Calculations on LaY₂Co₄Ga₂ (#12) with DFT-r2SCAN yield a volume of the unit cell (18 atoms) of 338.9 Å³ and a volume per atom of 18.83 Å³.
Calculations on Au₂HfAl (#225) with vdW-DF2 yield a volume of the unit cell of 313.0 Å³, a number of atoms in the cell of 16 and a volume per atom of 19.56 Å³.
With r2SCAN+D4, we obtain for ZnGeTe₂ (#62) a volume of the unit cell (Z = 4) of 459.5 Å³.
With DFT-r2SCAN, we obtain for ZnHfBi (#129) a volume of the unit cell of 133.8 Å³ and a number of formula units Z of 2.
With DFT-PBEsol, we obtain for W₂Mo₅ (#12) a volume of the unit cell of 215.6 Å³ and a number of atoms in the cell of 14.
With DFT-r2SCAN, we obtain for YRu₂PtSi₂ (#74) a volume of the unit cell of 383.5 Å³, a number of atoms in the cell of 24 and a volume per atom of 15.98 Å³.
With DFT-r2SCAN, we obtain for SrBiO₂Cl (#63) a volume of the unit cell of 401.0 Å³, a number of formula units Z of 4 and a volume per atom of 20.05 Å³.
With DFT-r2SCAN, we obtain for CaPd₂Ge₂ (#139) a volume of the unit cell (Z = 2) of 187.6 Å³ and a volume per atom of 18.76 Å³.
With B3LYP, we obtain for TlAu₃₁S₁₆ (#166) a volume of the unit cell (hexagonal axes) of 3874 Å³, a number of formula units Z of 3 and a volume per atom of 26.90 Å³.
Calculations on ZnIn₄Sb₄S (#160) with DFT-PBEsol yield a volume of the unit cell (hexagonal axes) of 954.3 Å³ and a number of formula units Z of 3.
Calculations on YCu (Pm-3m) with DFT-PBE yield a volume of the unit cell of 42.20 Å³ and a number of atoms in the cell of 2.
With DFT-PBEsol, we obtain for TiHfCo₂Si₂ (#11) a volume of the unit cell of 160.5 Å³ and a number of formula units Z of 2.
With DFT-PBEsol, we obtain for Be2Hg2ZnS5 (I-4m2) a volume of the unit cell of 383.0 Å³, a number of formula units Z of 2 and a volume per atom of 19.15 Å³.
With DFT-r2SCAN, we obtain for Y₂Cu₄Ga₃Si (#115) a volume of the unit cell of 164.9 Å³ and a number of formula units Z of 1.
With DFT-HSE06, we obtain for Zn2GeTe4 (I-4) a volume of the unit cell (Z = 2) of 426.0 Å³.
Calculations on Rh₅Co (#123) with DFT-PBEsol yield a volume of the unit cell (Z = 1) of 78.18 Å³.
Calculations on Li4Mn3NiO8 (R-3m) with DFT-PBEsol (remark: not the ground state) yield a volume of the unit cell (hexagonal axes) of 395.4 Å³, a number of formula units Z of 3 and a volume per atom of 8.237 Å³.
With DFT-PBEsol, we obtain for ScAlTa2O8 (Imm2) a volume of the unit cell of 265.8 Å³ and a number of formula units Z of 2.
With DFT-r2SCAN, we obtain for Y₂RuCuC (#123) a volume of the unit cell (Z = 1) of 93.35 Å³ and a volume per atom of 18.67 Å³.
Calculations on MgInCu (#129) with DFT-PBEsol yield a volume of the unit cell of 111.7 Å³ and a number of formula units Z of 2.
Calculations on CoP3 (Im-3) with DFT-r2SCAN yield a volume of the unit cell (Z = 8) of 454.7 Å³ and a volume per atom of 14.21 Å³.
Calculations on Hg₃Tl (#221) with DFT-PBEsol yield a volume of the unit cell of 100.6 Å³ and a number of atoms in the cell of 4.
Calculations on CsKNpF₆ (#163) with r2SCAN+U yield a volume of the unit cell of 443.9 Å³, a number of atoms in the cell of 18 and a volume per atom of 24.66 Å³.
Calculations on SrCaSiO₄ (#11) with DFT-r2SCAN yield a volume of the unit cell (Z = 2) of 195.2 Å³.
Calculations on KVW₂O₉ (#65) with PBE+U yield a volume of the unit cell of 363.5 Å³ and a number of formula units Z of 2.
Calculations on LaRh₄Ga₆ (#187) with DFT-r2SCAN yield a volume of the unit cell (11 atoms) of 182.3 Å³.
Calculations on SiO₂ (#63) with AM05 yield a volume of the unit cell (Z = 12) of 655.0 Å³.
With rVV10, we obtain for SnSbTe3 (P21/m) a volume of the unit cell of 340.4 Å³ and a number of formula units Z of 2.
With PET-MAD-S 1.6 (machine-learned potential), we obtain for Ag₂CdSnS₂Se₂ (#1) a volume of the unit cell (Z = 2) of 424.4 Å³.
Calculations on Ge₃As₄ (#227) with PET-OMat-S (machine-learned potential) yield a volume of the unit cell of 1294 Å³, a number of formula units Z of 8 and a volume per atom of 23.10 Å³.
Calculations on PbMgSnTe₃ (#44) with mBEEF yield a volume of the unit cell (Z = 2) of 370.3 Å³.
With DFT-r2SCAN, we obtain for AlSi₄Mo₅ (#123) a volume of the unit cell of 142.2 Å³ and a number of formula units Z of 1.